Within HSE06, Rb2Sc2NpSe6 in C2/m, #12 is found to have a calculated band gap Eg of 2.29 eV.
Within r2SCAN, CaRuAl4Si2 in P4/mmm, #123 is found to have a Drude plasma energy ħΩ_p of 3.87 eV, a r.m.s. Fermi speed of 6.27 ×10⁵ m/s, a resistivity–mean free path product (ρλ) of 21.7 ×10⁻¹⁶ Ω m², a minimum unscreened plasma frequency of 3.84 eV, a maximum Drude plasma frequency of 3.88 eV and a figure of merit ρλ along the optimal transport axis of 21.6 ×10⁻¹⁶ Ω m².
the (110) GdPdBi surface in F-43m, #216 (film 4.7 angstroms in thickness) was studied in r2SCAN, where its maximum atom-resolved spin moment equals 7.051 Bohr magnetons.
Within r2SCAN, K2AuPO4 in P2_1/m, #11 is found to have a VB1–VB2 splitting of 1.37 eV.